We ran a fit to the RPA's screening (on r²SCAN's bands) on orthorhombic bismuth zinc vanadium oxide (BiZn2VO6) (space group Pnma, orthorhombic) and found that its range-separation parameter of the model dielectric function is 1.34 Å⁻¹.

When orthorhombic Ge1 O8 Ti3 (space group C222, orthorhombic) is calculated with a fit to the RPA's screening (on r²SCAN's bands), the range-separation parameter of the model dielectric function is 1.40 Å⁻¹.

We ran a fit to the RPA's screening (on r²SCAN's bands) on cubic lithium aluminium oxide (space group Fd-3m, cubic) and found that its range-separation parameter of the model dielectric function is 1.49 Å⁻¹.

When triclinic Cd1 Ge2 O5 (space group P-1, triclinic) is calculated with a fit to the RPA's screening (on r²SCAN's bands), the range-separation parameter of the model dielectric function is 1.44 Å⁻¹.

We ran a fit to the RPA's screening (on r²SCAN's bands) on β-lead(II) tellurite and found that its range-separation parameter of the model dielectric function is 1.29 Å⁻¹.

When orthorhombic Cu2 Hg1 S4 Si1 (space group Pmn21, orthorhombic) is calculated with a fit to the RPA's screening (on r²SCAN's bands), the range-separation parameter of the model dielectric function is 1.29 Å⁻¹.